- HfCuSn (P-6m2): HSE06 unit cell volume (6 atoms) 111.2 Å³
- Ga1 Ni1 S7 Sm3 (P63): r2SCAN unit-cell volume 509.0 Å³, number of atoms in the cell 24